* Ru2TaIn in Fm-3m, #225: r²SCAN volume of the unit cell (16 atoms) 253.6 Å³
* Cs2KGaF6 in Fm-3m, #225: r²SCAN volume of the unit cell (Z = 4) 723.7 Å³